Crystal	Symmetry	Functional	Remark	Magnetic moment [μB per formula unit]
tetragonal VFe₃Pt₁₂	P4/mmm	DFT-r2SCAN	-	6.04
SrZrGeO5	C2/c	DFT-HSE06	-	0.00
Mn5SeTe4	I-4m2	DFT-HSE06	not the ground state	25.0
monoclinic Mn₉Fe	C2/m	DFT-r2SCAN	-	0.00
Zr2VRe	R-3m	DFT-HSE06	-	0.00
rhombohedral MgMnAu₃Sn	R3m	DFT-r2SCAN	not the ground state	4.49
Cs2SeS	P21/c	r2SCAN+rVV10	-	0.00
hexagonal CrFe₃	P6₃/mmc	v2-sregTM	doubtful; another spin order may be lower	1.21